Computed values

(010)-oriented CaIn<sub>4</sub>Pd surface (Cmcm, No. 63) by DFT-r2SCAN => WF 4.12 eV
(110)-oriented HfN<sub>3</sub>Zr<sub>2</sub> surface (I4/mmm, No. 139) by r2SCAN+rVV10 => WF 2.25 eV
InGa2N2As (Imm2), (100) surface, 5.2 Å film by MS-B86bl => WF 4.32 eV
(110)-oriented zirconium monosulfide surface (P4/nmm, No. 129), terminated by ZrS over ZrS by DFT-r2SCAN => WF 2.92 eV
(100)-oriented Ca<sub>2</sub>Ge<sub>3</sub>MgRh<sub>4</sub> surface (P-4m2, No. 115), terminated by CaMgRh<sub>2</sub>Ge over CaRh<sub>2</sub>Ge<sub>2</sub> by DFT-r2SCAN => WF 3.69 eV
Ir3Zn7 (C2/m), (010) surface, 7.7 Å film by DFT-HSE06 => WF 4.42 eV
(001)-oriented CuHfNb<sub>2</sub> surface (P4/nmm, No. 129) by DFT-r2SCAN => WF 4.53 eV
Ni2Ge (Pnma), (013) surface, no spin by DFT-r2SCAN => WF 4.94 eV